Calculated properties

[r²SCAN] SrCa2Pd6PtB2 [R-3m]: E above hull = 53 meV atom⁻¹, cohesive energy of the solid = 4.72 eV per atom, DOS at the Fermi level = 0.21 per eV per atom, unenhanced Sommerfeld coefficient γ = 6.1 mJ/(mol K²), density = 8.40 g/cm³, formation enthalpy with spin-orbit coupling = -0.655 eV per atom
[r²SCAN] V2CrMn [Fm-3m, no. 225]: E above hull = 0.0 meV atom⁻¹, cohesive energy of the solid = 4.14 eV per atom, DOS at the Fermi level = 0.52 per eV per atom, unenhanced Sommerfeld coefficient γ = 4.88 mJ/(mol K²), density = 6.85 g/cm³